DFT-PBE predicts that tetragonal Cs$_{2}$SiBrI$_{5}$ (#107) has a cell volume (18 atoms) of 775.1 Å³ and a volume per atom of 43.06 Å³.

DFT (LDA) gives tetragonal SnCs$_{2}$H$_{5}$F (#107) a unit-cell volume (Z = 2) of 319.3 Å³.

DFT-r2SCAN gives orthorhombic Pr-Co-In compound PrCoIn$_{2}$ (#65) a unit cell volume (Z = 4) of 382.4 Å³ and a volume per atom of 23.90 Å³.

DFT-HSE06 predicts that hexagonal zirconium copper telluride Zr$_{6}$CuTe$_{2}$ (#189) has a volume of the unit cell (9 atoms) of 191.6 Å³.

PBE+D3(BJ) gives trigonal W$_{4}$Se$_{5}$Te$_{3}$ (#156) a conventional cell volume of 256.8 Å³, a number of formula units Z of 1 and a volume per atom of 21.40 Å³.

r2SCAN+rVV10 gives monoclinic In$_{2}$FeSiSe$_{6}$ (#5) a volume of the conventional unit cell (160 atoms) of 4234 Å³.

PET-OMAD-S (machine-learned potential) predicts that trigonal Cd$_{6}$S$_{3}$SeTe$_{2}$ (#156) has a conventional cell volume (Z = 1) of 339.3 Å³.

DFT-HSE06 predicts that monoclinic Cd$_{2}$Pb$_{4}$Te$_{3}$Se$_{3}$ (#5) has a volume of the conventional unit cell of 731.3 Å³ and a number of atoms in the cell of 24.

SOGGA gives La2Zn7Ag (Amm2) a volume of the unit cell (Z = 2) of 379.9 Å³ and a volume per atom of 18.99 Å³.

PET-MAD-S 1.6 (machine-learned potential) predicts that rhombohedral Sn$_{2}$Pb$_{3}$S$_{2}$Se$_{3}$ (#166) has a unit-cell volume (hexagonal axes, 30 atoms) of 828.5 Å³.

DFT-r2SCAN gives orthorhombic Ta-Cr compound Ta$_{7}$Cr (#65) a cell volume (Z = 2) of 276.0 Å³.

r2SCAN+D4 predicts that monoclinic AlSbI$_{5}$ (#12) has a unit cell volume of 1204 Å³ and a number of formula units Z of 4.

DFT-PBEsol gives Hf3Zn2Sn (P4/mmm) a unit cell volume of 111.6 Å³ and a number of formula units Z of 1.

r2SCAN+rVV10 predicts that SrPb3Br8 (R-3m) has a unit cell volume (hexagonal axes) of 1274 Å³ and a number of atoms in the cell of 36.

DFT-r2SCAN gives hexagonal scandium tungsten carbide ScWC$_{2}$ (#194) a unit cell volume (8 atoms) of 88.48 Å³.

DFT-PBEsol gives rock-salt ScSb (Fm-3m) a unit cell volume (Z = 4) of 195.5 Å³.

DFT-r2SCAN predicts that orthorhombic calcium gold silver nitride Ca$_{4}$AuAgN$_{2}$ (#38) has a conventional cell volume (16 atoms) of 318.0 Å³ and a volume per atom of 19.88 Å³.

DFT-PBEsol gives tetragonal ZnSr$_{2}$TeO$_{6}$ (#87) a volume of the unit cell of 251.0 Å³ and a number of formula units Z of 2.

DFT-r2SCAN predicts that MoWGa4Sb2O16 (Immm) (remark: doubtful: the cells may be in different spin or electronic states, so their differences needn't come from the stated change) has a unit cell volume of 517.4 Å³ and a number of formula units Z of 2.

MACE-MPA-0 (machine-learned potential) predicts that trigonal scandium oxysulphide (#164) has a unit cell volume of 69.01 Å³ and a number of formula units Z of 1.

DFT-HSE06 gives Ta4CO (C2/m) a unit cell volume (Z = 2) of 162.9 Å³.

PBE+U gives CoZn3Fe8O16 (P-4m2) a unit cell volume (Z = 1) of 311.1 Å³.

DFT-PBE gives Tl4Nb2S11 (P-1) a unit cell volume of 965.3 Å³, a number of formula units Z of 2 and a volume per atom of 28.39 Å³.

OFR2 predicts that orthorhombic IrPt$_{5}$Ge$_{2}$Si (#38) has a unit cell volume (Z = 2) of 272.4 Å³.